Computed values

Within r²SCAN+U, Lu2NiMnO6 (P21/c, no. 14) is found to have a n(Mn 3d) per atom summed over filled states of 4.8, a VBM-referenced center of mass of the occupied Mn 3d partial DOS of -4.01 eV, a n(O 2p) per atom summed over filled states of 5.0 and a VBM-referenced center of mass of the occupied O 2p partial DOS of -2.78 eV.
Within r²SCAN, Mn3Pd4Ag (Pmmm, no. 47) is found to have a n(Mn 3d) per atom summed over filled states of 5.4, a DOS-weighted average of E − E_F over occupied Mn 3d states of -3.30 eV, a n(Pd 4d) per atom summed over filled states of 9.4, a DOS-weighted average of E − E_F over occupied Pd 4d states of -2.94 eV, a n(Ag 4d) per atom summed over filled states of 9.8 and a DOS-weighted average of E − E_F over occupied Ag 4d states of -4.73 eV.